Calculated properties

| compound | functional | γ<sub>int</sub> [J m⁻²] |
|---|---|---|
| Ho on InAlAs<sub>2</sub>(001) | r²SCAN | -2.70 |
| W on AlSb(001) | r²SCAN | 1.70 |